Calculated properties

According to r2SCAN meta-GGA, Zr4CuGe (#124) has a total magnetic moment per atom of 0.00 Bohr magnetons per atom. According to r2SCAN+rVV10, C11H10N2O2 (#4) has a calculated VBM–CBM gap of 3.62 eV. At the r2SCAN with HSE06 band edges level, a missing O atom (v_O) in NaLi3SiO4 (#88) (crystallographic site 16f, atomic coordinates (0.1, 0.41, 0.45)) (remark: further charges may be stable) shows a full width at half maximum of the emission band at 300 K for electron capture at charge +1 of 0.82 eV. At the SevenNet-l3i5 (machine-learned potential) level, FePt6Zn (P4/mmm) shows a formation energy per atom of -0.28 eV/atom. At the r2SCAN+rVV10 level, Pb2EuS3 (#164) shows an interband part of Im ε(ω) at a photon energy of 3 eV of 4.1 and an interband part of Im ε(ω) at a photon energy of 5 eV of 12. At the r2SCAN meta-GGA level, Th2C (#164) shows a G of 37 GPa and an elastic modulus of 92 GPa. At the r2SCAN+U level, Ti3O(PO4)3 (#11) shows a density of states effective mass for electrons of 16 m0, an effective density of states at the conduction band edge at 300 K of 1.7e+21 per cm³, an energy separation to the next conduction band of the same spin of 0.00 eV, an effective mass of a hole (m*h) of 11 m0, a valence band DOS mass of 10 m0 and an effective density of states in the valence band at 300 K of 8.3e+20 per cm³. At the r2SCAN meta-GGA level, BaZnS2 (#62) shows a mean atomic volume of 24.9 Å³ per atom. According to HSE06 hybrid DFT, Li3LuAt6 (#5) has an optical birefringence at a wavelength of 193 nm based on the HSE06 electronic structure of 0.219 and an index of refraction at λ = 193 nm (HSE06) of 2.40. According to r2SCAN+rVV10, I41/amd WB(001) on F-43m GaAs(110) (remark: this method failed a lab check: work of separation) has an ideal work of separation (W_sep) of 1.66 J m⁻². At the DFT (PBEsol) level, ScAu2Zn (#225) shows a bulk modulus B0 of 127 GPa. At the SevenNet-0 (machine-learned potential) level, AgCu2Sn4 (#166) shows a softest optical mode frequency at q = 0 (negative if unstable) of 40.83 1/cm. According to r2SCAN+rVV10, Li2HgSI2 (Cmc21) has an energy above the convex hull of 0.0 meV per atom, an energy of cohesion of 2.66 eV/atom, a crystal density of 4.72 g/cc and a heat of formation with spin-orbit effects included of -0.988 eV/atom. According to r2SCAN meta-GGA, Ti12AuSn3 (#47) has a net spin magnetic moment including spin–orbit interaction of 3.35 μB per formula unit. According to r2SCAN+SOC, Fe7Pt6 (#166) has a magnetocrystalline anisotropy constant of 5.38 MJ/m³, a magnetocrystalline anisotropy (MCA) of 0.84 meV per magnetic atom, a magnetocrystalline anisotropy field μ₀H_A of 9.2 T, a magnetic hardness parameter of 1.77, an upper bound on (BH)_max of 429 kJ/m³ and a spin-only saturation magnetization μ₀M_s of 1.47 T. According to r2SCAN meta-GGA, BaYZrPdAu (#63) has a crystal density of 7.11 g/cc, an energy above the convex hull of competing phases of 71 meV per atom, an energy of cohesion of 4.50 eV/atom and a total DOS at the Fermi energy of 0.85 per eV per atom. According to r2SCAN with HSE06 band edges, Al on Si's site in BaSi2O5 (Pnma) (in the growth that favours it most) has a formation energy E_f of the defect with charge +1 for a Fermi level at the top of the valence band of 2.11 eV, a formation energy E_f of the defect with charge 0 for a Fermi level at the top of the valence band of 2.21 eV and a formation energy E_f of the defect with charge -1 for a Fermi level at the top of the valence band of 3.89 eV. At the r2SCAN meta-GGA level, Sr2Cu3O2Se2 (#139) shows a Cu 3d electron count per atom (filled states) of 9.6, an occupied Cu 3d band centre relative to EF of -2.34 eV, an O 2p electron count per atom (filled states) of 5.3, an occupied O 2p band centre relative to EF of -3.63 eV, a Se 4p electron count per atom (filled states) of 5.1 and an occupied Se 4p band centre relative to EF of -3.57 eV. According to PET-MAD-S 1.6+D3(BJ) (machine-learned potential), BeZn2Te3 (#156) has a softest optical mode frequency at q = 0 (negative if unstable) of 43.93 1/cm. According to r2SCAN meta-GGA, MgPtCuZn (I-4m2) has a G of 42.0 GPa, an elastic modulus of 114 GPa, a Poisson ratio of 0.36, a crystal density of 10.2 g/cc, a bulk modulus (K) of 131 GPa and a universal anisotropic index of 2.7. At the r2SCAN meta-GGA level, Pb3Sn2 (#63) shows a formation energy per atom of 0.08 eV/atom. According to HSE06 hybrid DFT, YAgSe2 (#164) has a θD^el of 185.7 K. According to r2SCAN meta-GGA, ScMo5 (#12) has a wavelength of the dip in R(λ) of 400 nm and a R at the reflectance dip of 56 %. At the r2SCAN meta-GGA level, Ti4GaC2Se (#187) shows a calculated VBM–CBM gap of 0.00 eV.